Simulation summary

formula, symmetry, theory, result
Zr2FeGa3, P63/mmc, DFT-r2SCAN, states at the Fermi level per eV per atom of its element (Zr 4d) 0.82; states at the Fermi level per eV per atom of its element (Fe 3d) 0.85; states at the Fermi level per eV per atom of its element (Ga 4s) 0.016; states at the Fermi level per eV per atom of its element (Ga 4p) 0.11
LaRhPt, P-6m2, DFT-r2SCAN, field gradient Vzz (La) -7.42 ×10²¹ V/m²; field gradient's asymmetry (La) 0.00; quadrupole coupling size (La) 36.9 MHz; highest NQR line (La) 7.92 MHz; field gradient's asymmetry (Rh) 0.00
Li6MgH8, Fm-3m, DFT-r2SCAN, "electrons per atom (filled shells, H 1s) 1.6; band centre from the valence band top (filled shells, H 1s) -1.75 eV"
Sc8IrAu2, C2/m, DFT-r2SCAN, plasma frequency 1.33 eV; rms Fermi velocity 2.03 ×10⁵ m/s; resistivity times mean free path 60.3 ×10⁻¹⁶ Ω m²; lowest plasma frequency 1.25 eV; highest plasma frequency 1.47 eV; resistivity times mean free path along best axis 52.2 ×10⁻¹⁶ Ω m²
NaHg2GaS4, I-42m, BLYP, volume 27.1 Å³ per atom
NiPdIn4, P4/mmm, DFT-HSE06, lowest optical phonon at the zone centre (negative if imaginary) 78.12 cm⁻¹
Fm-3m LaN(100) on F-43m AlSb(110), -, r2SCAN+rVV10, work of separation 1.02 J/m²; shortest distance across 1.84 Å; interface dipole -2.17 eV
MnInAlS4, Imma, DFT-r2SCAN, elastic constant (C44) 50.4 GPa; elastic constant (C55) 46.2 GPa; elastic constant (C66) 25.5 GPa
LaIrO4, P21/c, DFT-r2SCAN, log moment slope with log volume 0.20; hydrostatic bulk modulus 141 GPa
Ti5Co4Ga, P4/mmm, DFT-r2SCAN, states at the Fermi level 0.47 per eV per atom
MgInSn4, P21/c, DFT-r2SCAN, plasma frequency 6.44 eV; rms Fermi velocity 9.80 ×10⁵ m/s; resistivity times mean free path 12.4 ×10⁻¹⁶ Ω m²; lowest plasma frequency 5.60 eV; highest plasma frequency 7.20 eV; resistivity times mean free path along best axis 10.2 ×10⁻¹⁶ Ω m²
SrInGaF6, P312, DFT-HSE06, electronic permittivity 2.33; refractive index 1.53; birefringence 0.017; reflectance below the gap 0.043; electronic polarisability 12.0 Å³ per formula unit